Simulation summary

With r2SCAN+D3(BJ), we obtain for TaVCSe2 (#156) ((11-20) plane strained biaxially by +1.5%, remaining dimensions unchanged) a lowest optical phonon at the zone centre (negative if imaginary) of 104.3 cm⁻¹.
Calculations on GaZn3La4 (#166) with HSE06 yield a lowest optical phonon at the zone centre (negative if imaginary) of 64.57 cm⁻¹.
With GFN1-xTB (tight binding), we obtain for GeSi5 (#164) a lowest optical phonon at the zone centre (negative if imaginary) of 49.05 cm⁻¹.
Calculations on TaVGe (#139) with HSE06 yield a lowest optical phonon at the zone centre (negative if imaginary) of 94.37 cm⁻¹.
With Stillinger-Weber (force field), we obtain for Cd4ZnS2Se3 (#160) a lowest optical phonon at the zone centre (negative if imaginary) of 43.83 cm⁻¹.
With PET-OMAD-S (machine-learned potential), we obtain for Al5As4Sb (#160) (at the lattice parameters of Ga5As4Sb) a lowest optical phonon at the zone centre (negative if imaginary) of 41.97 cm⁻¹.
With r2SCAN+D3(BJ), we obtain for Sb2Se2Te (R-3m) a lowest optical phonon at the zone centre (negative if imaginary) of 47.58 cm⁻¹.
Calculations on CaBa2SbBr2Cl (#123) with r2SCAN yield a lowest optical phonon at the zone centre (negative if imaginary) of -59.99 cm⁻¹.
With r2SCAN, we obtain for MnAgO2 (#12) ((100) plane strained biaxially by +2%, remaining dimensions unchanged) (remark: not the ground state) a lowest optical phonon at the zone centre (negative if imaginary) of 82.69 cm⁻¹.
Calculations on Hg2RbCsSbP (#164) with AM05 yield a lowest optical phonon at the zone centre (negative if imaginary) of 22.79 cm⁻¹.
With LC-ωPBE, we obtain for Zn3MgS4 (#12) a lowest optical phonon at the zone centre (negative if imaginary) of -50.96 cm⁻¹.
Calculations on K2NiBr5 (I4mm) with PBEsol yield a lowest optical phonon at the zone centre (negative if imaginary) of 26.24 cm⁻¹.